Calculated properties

According to HSE06, Sr₈AsP₃Cl₄ (space group R3̄m) has a calculated band gap with spin-orbit coupling of 2.05 eV.
According to r2SCAN, K₃Sr₂SbO₆ (space group C2/m) has an energy of formation of -2.17 eV per atom.
At the HSE06 level, a neutral Bi vacancy defect (site 1 of 2) in MnBi₂GeS₆ (space group R3) (supercell of 30 atoms) (remark: not the ground state; doubtful: the cells may differ in a second way, such as a distortion that only some of them made, so their differences needn't come from the stated change) shows a net spin moment of the cell of 10 μB and a largest spin moment on one atom of 4.395 μB.
At the LDA level, Cs₃O₄F (space group I4/mmm) shows a density of states within about 0.2 eV of the Fermi level of 1.569 states/eV per atom.
At the r2SCAN level, ScAm2TaO6 (space group P21/c) shows an electrons per atom (filled shells, Ta 5d) of 2.4, a band centre from the valence band top (filled shells, Ta 5d) of -6.96 eV, an electrons per atom (filled shells, O 2p) of 4.9 and a band centre from the valence band top (filled shells, O 2p) of -5.72 eV.
According to r2SCAN+rVV10, C₁₅H₁₉AgBrN₃O (space group P1̄) has a calculated least direct gap of 2.88 eV.
According to r2SCAN+rVV10, C26H30N4S4 (space group P-1) has a mean Bader charge (C) of 0.13 e, a mean Bader charge (H) of 0.02 e, a mean Bader charge (N) of -1.27 e and a mean Bader charge (S) of 0.30 e.
At the r2SCAN+U+rVV10 level, Cs₄Bi₂CuCl₁₂ (space group C2/m) shows a sizes of spin moments (with spin-orbit coupling, Cu) of 0.53 μB.